Calculations on PbHgSSe [R3m] with DFT (LDA) yield a cell volume V (hexagonal axes) of 362.8 Å³ and a number of atoms in the cell of 12.
Calculations on Zr3Ni2Ga6 intermetallic [Pmmn] with DFT-r2SCAN yield a cell volume V of 352.7 Å³, a number of atoms in the cell of 22 and a volume per atom of 16.03 Å³.